Simulation summary

According to r2SCAN meta-GGA, amorphous Fe₀.₆₁B₀.₂Hf₀.₁₉ (remark: a learned potential made the glass) has a vibrational entropy at 300 K of 3.33 k_B per atom and a zero-point energy (ZPE) of 45.2 meV per atom.
At the r²SCAN+rVV10 level, amorphous B37H32C31 at 2.208 g/cm³ (remark: a learned potential made the glass; the glass is under strong stress) shows a vibrational entropy at 300 K of 0.631 k_B per atom and a zero-point energy (ZPE) of 193 meV per atom.
According to r²SCAN+rVV10, amorphous Ti61Hf31Pb8 oxide (remark: a learned potential made the glass) has a vibrational entropy at 300 K of 2.30 k_B per atom and a zero-point energy (ZPE) of 70.6 meV per atom.
According to r²SCAN+rVV10, amorphous S₀.₃₈Sb₀.₃₃As₀.₂₉ (remark: a learned potential made the glass) has a vibrational entropy at 300 K of 4.62 k_B per atom and a zero-point energy (ZPE) of 29.9 meV per atom.
At the r²SCAN+rVV10 level, amorphous indium tin oxide (In₀.₈₄Sn₀.₁₆O₁.₅₈) (remark: a learned potential made the glass) shows a vibrational entropy at 300 K of 2.65 k_B per atom and a zero-point energy (ZPE) of 61.2 meV per atom.
At the r²SCAN+rVV10 level, amorphous S₀.₃₈Se₀.₃₃Sb₀.₂₉ shows a vibrational entropy at 300 K of 4.79 k_B per atom and a zero-point energy (ZPE) of 29.0 meV per atom.
At the r²SCAN+rVV10 level, amorphous In61Ga32Zn7 oxide (remark: a learned potential made the glass) shows a vibrational entropy at 300 K of 2.61 k_B per atom and a zero-point energy (ZPE) of 63.2 meV per atom.
At the r²SCAN+rVV10 level, amorphous Si79B13Mg8 oxynitride with 59% N (remark: a learned potential made the glass) shows a vibrational entropy at 300 K of 1.36 k_B per atom and a zero-point energy (ZPE) of 110 meV per atom.